DFT results

We ran r2SCAN on the 197Au nuclear gamma resonance (NGR) spectrum of VFe4Au (F-43m, cubic) and found that its QS(Au) is 0.00 mm/s.
When the 197Au nuclear gamma resonance (NGR) spectrum of TiCu4Au (F-43m, cubic) is calculated with r2SCAN, the QS(Au) is 0.00 mm/s.
When the 197Au nuclear gamma resonance (NGR) spectrum of ScPdAuGa (F-43m, cubic) is calculated with r2SCAN, the QS(Au) is 0.00 mm/s.
When the 197Au nuclear gamma resonance (NGR) spectrum of Ba4AuSe3 (Pm-3m, cubic) is calculated with r²SCAN+rVV10, the QS(Au) is 0.00 mm/s.